MgAg2GeSe4 (space group C2); HSE06; unit-cell volume 416.0 Å³; number of atoms in the cell 16
NaGdRu4P4 (space group P4/mmm); r²SCAN; unit-cell volume (Z = 1) 157.7 Å³; volume per atom 15.77 Å³
CdZnSnSb2Te (space group P3m1); r²SCAN+rVV10; unit-cell volume (Z = 1) 194.9 Å³
Cu2SiO3 (space group Cmc21); r²SCAN; unit-cell volume (24 atoms) 286.3 Å³
SiS2 (space group P-4m2); r²SCAN; unit-cell volume 66.78 Å³; number of atoms in the cell 3
La4IrPt3 (space group Pmm2); r²SCAN; unit-cell volume (8 atoms) 199.4 Å³; volume per atom 24.92 Å³
2H-CuInO2 (space group P63/mmc); PBEsol; unit-cell volume 109.5 Å³; number of atoms in the cell 8
CaNb2O6 (space group P-31m); PBEsol; unit-cell volume (Z = 1) 118.1 Å³; volume per atom 13.13 Å³
YInS3 (space group Cm); BEEF-vdW; unit-cell volume 272.3 Å³; number of formula units Z 2; volume per atom 27.23 Å³
AuCuSn8 (space group C222); PBE; unit-cell volume 510.1 Å³; number of formula units Z 2
Cs2RbSbO3 (space group P2_13); r²SCAN; unit-cell volume (28 atoms) 768.9 Å³; volume per atom 27.46 Å³
ordered Rb0.8K0.2F (space group I4/mmm); r²SCAN; unit-cell volume 434.5 Å³; number of atoms in the cell 20; volume per atom 21.72 Å³